| formula | space group | functional | result |
|---|---|---|---|
| CdCu$_{2}$SiSe$_{2}$S$_{2}$ | C2 | full matrix elements in PBEsol, on HSE06's bands | electron mobility from full matrix elements 610 cm²/(V s) |
| huntite-type erbium aluminum borate | - | full matrix elements in PBEsol, on HSE06's bands | electron mobility from full matrix elements 4 cm²/(V s); hole mobility from full matrix elements 0.0 cm²/(V s) |